DFT results

crystal	space group	system	functional	remark	intragrain lattice thermal conductivity along a for a grain size of 100 nm [W/m·K]	lattice thermal conductivity along the b axis within a single 100 nm grain [W/m·K]	lattice thermal conductivity κ$_L$ of an individual 100 nm crystallite along the c axis [W/m·K]
Sr3FeN3	P63/m	at 300 K	DFT (r2SCAN)	metallic, and in good metals electrons carry most of the heat; the lattice part leaves out scattering by electrons, so may be too high	2.2	2.2	4.0
Ag$_2$MgP$_2$S$_6$	C2/c	T = 300 K	r2SCAN+rVV10	-	1.5	1.4	0.46